* La3SiN4F (Pnma), (011) surface, ending in F over La: r2SCAN surface energy σ 0.99 J/m2
* Mg2CuGeSe4 (I-42m, tetragonal): r2SCAN+rVV10 real part of the dielectric function at 633 nm 6.3, imaginary part of the relative permittivity at 633 nm 2.1
* ordered Sn0.2Ge0.8 (Imma, orthorhombic), biaxially strained by +1.2% in the (100) plane: vdW-DF-cx density of states within about 0.2 eV of the Fermi energy 0.062 states/eV per atom
* InY2La (P4/mmm, tetragonal): r2SCAN atomic volume 31.2 Å3/atom